According to r²SCAN+rVV10, Ag₃Se₂Te (P2₁/m) has an ε_1 at 633 nm of 3.5 and an optical dielectric constant (imaginary part, 633 nm) of 11.

At the r²SCAN level, Ce₂Ge₂In (P4/mbm) shows an ε_1 at 633 nm of 5.3 and an optical dielectric constant (imaginary part, 633 nm) of 22.

According to r²SCAN, Hf2SeS2 (Immm) has an ε_1 at 633 nm of 4.2 and an optical dielectric constant (imaginary part, 633 nm) of 4.2.

According to r²SCAN, B₂Pd₃Pt₃ (Cmcm) has an ε_1 at 633 nm of -3.5 and an optical dielectric constant (imaginary part, 633 nm) of 17.

At the r²SCAN level, Sr2Au6InGa (C2/m) shows an ε_1 at 633 nm of -10 and an optical dielectric constant (imaginary part, 633 nm) of 13.

According to r²SCAN, In6Ga8Sn (R-3) has an ε_1 at 633 nm of -31 and an optical dielectric constant (imaginary part, 633 nm) of 26.

According to r²SCAN, InMgY (P6̄2m) has an ε_1 at 633 nm of -4.3 and an optical dielectric constant (imaginary part, 633 nm) of 25.

According to r²SCAN, ZrNiAs (P63/mmc) has an ε_1 at 633 nm of 5.9 and an optical dielectric constant (imaginary part, 633 nm) of 16.

According to r²SCAN, La₃Pt₃Zn (Cmcm) has an ε_1 at 633 nm of -6.5 and an optical dielectric constant (imaginary part, 633 nm) of 16.

At the r²SCAN level, Ag₄Sr₂Zn₅ (Fmmm) shows an ε_1 at 633 nm of -10 and an optical dielectric constant (imaginary part, 633 nm) of 13.

At the r²SCAN level, Sc2Cu3 (Cmce) shows an ε_1 at 633 nm of -9.0 and an optical dielectric constant (imaginary part, 633 nm) of 13.

According to r²SCAN, IrNiSc₃ (Pmmn) has an ε_1 at 633 nm of 2.0 and an optical dielectric constant (imaginary part, 633 nm) of 19.

At the r²SCAN level, CuLi₂Sn (F4̄3m) shows an ε_1 at 633 nm of -4.7 and an optical dielectric constant (imaginary part, 633 nm) of 1.2.

At the r²SCAN level, Al₂Fe₃Si (P3̄m1) shows an optical dielectric constant (imaginary part, 633 nm) of 16.

At the r²SCAN+rVV10 level, Eu3PbN (Pm-3m) shows an ε_1 at 633 nm of 9.1 and an optical dielectric constant (imaginary part, 633 nm) of 13.

According to r²SCAN, AcNiZn₂ (Cmcm) has an ε_1 at 633 nm of -4.9 and an optical dielectric constant (imaginary part, 633 nm) of 21.

According to r²SCAN, Sc₅Se₇ (C2/m) has an ε_1 at 633 nm of 9.8 and an optical dielectric constant (imaginary part, 633 nm) of 0.91.

According to r²SCAN, B₂CRh₂Tb (I4/mmm) has an ε_1 at 633 nm of 3.2 and an optical dielectric constant (imaginary part, 633 nm) of 18.

At the r²SCAN+rVV10 level, AsSnTe₂Y₄ (P2/m) shows an ε_1 at 633 nm of 6.5 and an optical dielectric constant (imaginary part, 633 nm) of 9.1.

At the r²SCAN level, Ta4Mo (I4/m) shows an ε_1 at 633 nm of -0.40 and an optical dielectric constant (imaginary part, 633 nm) of 17.

According to r²SCAN, TaPt9Al2 (P4/mmm) has an ε_1 at 633 nm of 18 and an optical dielectric constant (imaginary part, 633 nm) of 35.

At the r²SCAN level, BaPtSn₂Zn (P4/nmm) shows an ε_1 at 633 nm of -3.1 and an optical dielectric constant (imaginary part, 633 nm) of 16.

According to r²SCAN, CsTl2(CO3)2 (P-1) has an ε_1 at 633 nm of 2.8 and an optical dielectric constant (imaginary part, 633 nm) of 1.3.

At the r²SCAN level, Ge₂SnY₂ (Cmmm) shows an ε_1 at 633 nm of -0.27 and an optical dielectric constant (imaginary part, 633 nm) of 21.